First-principles data

CeFe9Si4 (No. 140) / r2SCAN / total magnetic moment per formula unit: 20.17 μB
Ca2MnSbO6 (No. 11) / r2SCAN / total magnetic moment: 0.00 μB/formula unit
Ca2Au17 (No. 166) / r2SCAN / total magnetic moment: 0.00 μB per formula unit
magnesium ditantalate (MgTa2O6) (No. 149) / HSE06 / net magnetic moment: 0.00 μB per formula unit
ScTi2W3C6 (No. 160) / PBEsol / total magnetic moment: 0.00 μB per formula unit
Hg2Cd5S6Cl2 (Imm2) / r²SCAN+rVV10 / total magnetic moment per formula unit: 0.00 μB
MnTcO4Cl (No. 12) / r²SCAN+U / total magnetic moment: 0.00 μB/formula unit
CaFe3O4 (No. 221) / PBEsol (remark: another spin order may be lower) / net moment per formula unit: 12.0 μB
Ti2CoSi (No. 216) / PBEsol+SOC (remark: another spin order may be lower) / net magnetic moment: 2.99 μB/formula unit
NaMnF4 (No. 14) / r²SCAN+U / total spin moment: 4.00 μB per formula unit
HfZnGa2 (I4/mmm) / r2SCAN / magnetic moment: 0.00 μB/formula unit
Fe4Co3 (No. 139) / r2SCAN / magnetic moment: 17.07 μB per formula unit
BaV2H6 (No. 191) / r2SCAN / total spin moment: 0.00 μB per formula unit
AuIn15Mo8O48 (No. 8) / r²SCANh / total spin moment: 0.00 μB per formula unit
CoAg2SnSe4 (No. 82) / TASK (remark: not the ground state) / net magnetic moment: 3.00 μB per formula unit
NiP2SnSe6 (No. 5) / PBEsol / total magnetic moment: 0.00 μB per formula unit
LiBa2Fe2N3 (No. 15) / r2SCAN / magnetic moment: 0.00 μB/formula unit
WReSe4 (No. 187) / MS2 / magnetic moment: 0.13 μB/formula unit
OsB2 (P63/mmc) / r2SCAN / total spin moment: 0.00 μB/formula unit
uranous oxide (UO2) (No. 225) / optB86b-vdW / total spin moment per formula unit: 2.00 μB
ThZnSbN (P4/nmm) / r2SCAN / total magnetic moment: 0.00 μB per formula unit
corundum-type dirhodium trioxide / HSE06 / net magnetic moment: 0.00 μB per formula unit
Fe2BP3O12 (No. 176) / vdW-DF3-opt2 (remark: in its own antiferromagnetic order) / total magnetic moment per formula unit: 0.00 μ_B
Li4Rh2GaPb (No. 122) / PBE / magnetic moment: 0.00 μB per formula unit
AcGaO (No. 63) / r2SCAN / total spin moment per formula unit: 0.00 μB
CoNi2Ge (No. 123) / HSE06 (remark: other calculations of this phase find no net moment) / magnetic moment: 1.74 μB per formula unit
Bi2NiSiS6 (No. 62) / r²SCAN+rVV10 / magnetic moment: 0.00 μB per formula unit
Rb4Pa3Si4O17 (No. 12) / r2SCAN / total magnetic moment per formula unit: 1.00 μ_B
Zr2TiCu3 (No. 123) / HSEsol (remark: another spin order may be lower) / magnetic moment per formula unit: 2.96 μB
NaCrF6 (No. 225) / r²SCAN+rVV10 (remark: another spin order may be lower) / magnetic moment: 1.00 μB/formula unit
CaBi2Se4 (R-3m) / rev-vdW-DF2 / net moment: 0.00 μB/formula unit
TlLaHf2S6 (No. 26) / r²SCAN+rVV10 / magnetic moment per formula unit: 0.00 μB